First-principles data

## orthorhombic Ag2 Fe1 Ge1 Se4 in Pmn2₁, orthorhombic
r2SCAN meta-GGA results
unit cell volume (Z = 2): 396.3 Å³

## tetragonal Al4 As1 O16 P3 in I4̄, tetragonal
MACE-MPA-0+D3(BJ) (machine-learned potential) results
unit cell volume (Z = 2): 748.4 Å³